First-principles data

Crystal, Symmetry, Theory, Result
MoO3 (molybdic anhydride), "Pmc21, orthorhombic", r2SCAN+U, conventional cell volume (Z = 4) 217.8 Å³
Li3Fe3MnO8, "R-3m, rhombohedral", PBE+U, "conventional cell volume (hexagonal axes, Z = 3) 447.3 Å³; volume per atom 9.940 Å³"
HgCdSSe, "Pmm2, orthorhombic", LDA, conventional cell volume 104.6 Å³; number of atoms in the cell 4
Pb5ZnSTe5, P3m1, HSE, conventional cell volume 492.2 Å³; number of formula units Z 1; volume per atom 41.02 Å³
RbLi2ScSb2, "P-3m1, trigonal", MACE-MPA-0 (machine-learned potential), conventional cell volume 164.6 Å³; number of atoms in the cell 6
Ga8Al2AsPSb8, "Cm, monoclinic", GGA-PBEsol, conventional cell volume (40 atoms) 1091 Å³; volume per atom 27.26 Å³
Mn2NbS6, C2/m, r²SCAN, conventional cell volume (Z = 2) 358.0 Å³
MnVO4, "I41md, tetragonal", r2SCAN+rVV10, conventional cell volume 227.0 Å³; number of formula units Z 4